DFT results

InSn2Cl5 (P2_1/c)
functional: r2SCAN+rVV10
unit cell volume: 873.0 Å³
number of atoms in the cell: 32
volume per atom: 27.28 Å³

InB3P4 (P-4m2)
functional: MACE-MPA-0 (machine-learned potential)
cell volume (Z = 1): 115.2 Å³